Computed values

Crystal	Space group	Method	Remark	Electronic thermal conductivity from the Wiedemann–Franz law at 300 K [W/mK]	B/G ratio	Longitudinal sound velocity v_L [km/s]	Shear-wave speed c_s [km/s]	Debye velocity [km/s]	Characteristic Debye temperature Θ [K]	Theoretical minimum κ_L [W/mK]
VWRh6	P-6m2	r2SCAN	metallic, and in good metals electrons carry most of the heat	46	2.01	6.19	3.38	3.77	469	1.3